DFT results

La2SrO4 (Fd-3m, #227), p-type transport by HSE06 + SOC -> Seebeck coefficient at 300 K (doping 1e+18 per cm³) 773 μV/K, Seebeck coefficient at 300 K (doping 1e+19 per cm³) 575 μV/K, Seebeck coefficient at 300 K (doping 1e+20 per cm³) 378 μV/K, Seebeck coefficient at 300 K (doping 1e+21 per cm³) 192 μV/K
La2S3 (Pnma), electrons by r²SCAN + SOC -> Seebeck coefficient at 300 K (doping 1e+18 per cm³) -402 μV/K, Seebeck coefficient at 300 K (doping 1e+19 per cm³) -212 μV/K, Seebeck coefficient at 300 K (doping 1e+20 per cm³) -68 μV/K
LiGaAs2O7 (C2), holes by r²SCAN + SOC -> Seebeck coefficient at 300 K (doping 1e+18 per cm³) 705 μV/K, Seebeck coefficient at 300 K (doping 1e+19 per cm³) 507 μV/K, Seebeck coefficient at 300 K (doping 1e+20 per cm³) 311 μV/K, Seebeck coefficient at 300 K (doping 1e+21 per cm³) 139 μV/K
MgSb2O6 (P42/mnm, #136), CB electrons by r²SCAN + SOC -> Seebeck coefficient at 300 K (doping 1e+18 per cm³) -342 μV/K, Seebeck coefficient at 300 K (doping 1e+19 per cm³) -159 μV/K, Seebeck coefficient at 300 K (doping 1e+20 per cm³) -44 μV/K